DFT results

When tetragonal LiMn2NSb (space group P4/mmm, #123) (double counting: fixed, kelvin: 600) is calculated with r2SCAN+DMFT at 600 K with a fixed double counting, the DMFT magnetic-ion character of the band-edge states (lesser of the two edge values, 0 if there is no gap or a broad band defines it) is 0.00 %.
We ran PBEsol+DMFT at 600 K with a fixed double counting on hexagonal Al3ReTi2 (space group P63/mmc, #194) (double counting: fixed, bands: pbesol, kelvin: 600) and found that its DMFT magnetic-ion character of the band-edge states (lesser of the two edge values, 0 if there is no gap or a broad band defines it) is 0.00 %.
We ran PBEsol+DMFT at 600 K with a fixed double counting on MgMn7 (space group Im-3m) (double counting: fixed, bands: pbesol, kelvin: 600) and found that its DMFT magnetic-ion character of the band-edge states (lesser of the two edge values, 0 if there is no gap or a broad band defines it) is 0.00 % and its DMFT lasting moment m averaged over the Mn sites is 3.53 Bohr magnetons.
We ran r2SCAN+DMFT at 600 K with a fixed double counting on orthorhombic FeGaSi (space group Fddd, #70) and found that its DMFT magnetic-ion character of the band-edge states (lesser of the two edge values, 0 if there is no gap or a broad band defines it) is 0.00 %.
We ran PBEsol+DMFT at 600 K on orthorhombic LiNb2O4 (space group Pnnm, #58) and found that its DMFT magnetic-ion character of the band-edge states (lesser of the two edge values, 0 if there is no gap or a broad band defines it) is 0.00 %.
We ran r2SCAN+DMFT at 600 K with a fixed double counting on Ti2AlC MAX phase (space group P63/mmc) and found that its DMFT magnetic-ion character of the band-edge states (lesser of the two edge values, 0 if there is no gap or a broad band defines it) is 0.00 %.
We ran PBEsol+DMFT at 600 K with a fixed double counting on BaV8O16 (space group P-1) (double counting: fixed, bands: pbesol, kelvin: 600) and found that its DMFT magnetic-ion character of the band-edge states (lesser of the two edge values, 0 if there is no gap or a broad band defines it) is 0.00 %.
We ran r2SCAN+DMFT at 600 K with a fixed double counting on Pd2MnGa (space group I4/mmm) (double counting: fixed, kelvin: 600) and found that its DMFT magnetic-ion character of the band-edge states (lesser of the two edge values, 0 if there is no gap or a broad band defines it) is 0.00 %.
We ran r2SCAN+DMFT at 600 K with a fixed double counting on orthorhombic B4Mn3 (space group Immm, #71) (double counting: fixed, bands: r2scan, kelvin: 600) and found that its DMFT magnetic-ion character of the band-edge states (lesser of the two edge values, 0 if there is no gap or a broad band defines it) is 0.00 %.
We ran r2SCAN+DMFT at 600 K with a fixed double counting on CsCl-type TiZn (double counting: fixed, bands: r2scan, kelvin: 600) and found that its DMFT magnetic-ion character of the band-edge states (lesser of the two edge values, 0 if there is no gap or a broad band defines it) is 0.00 %.
When cubic B6Co21Ga2 (space group Fm-3m, #225) (double counting: fixed, bands: r2scan, kelvin: 300) is calculated with r2SCAN+DMFT at 300 K with a fixed double counting, the DMFT magnetic-ion character of the band-edge states (lesser of the two edge values, 0 if there is no gap or a broad band defines it) is 0.00 %.
When hexagonal GeMn3ScTi (space group P63mc, #186) (j: 1.0, double counting: fixed, bands: pbesol, kelvin: 600) is calculated with PBEsol+DMFT at 600 K with J = 1 eV and a fixed double counting, the DMFT magnetic-ion character of the band-edge states (lesser of the two edge values, 0 if there is no gap or a broad band defines it) is 0.00 %.